Calculated properties

At the HSE06 level, In₄AlPAs₄ (Imm2, No. 44) shows a calculated band gap E_g of 0.87 eV.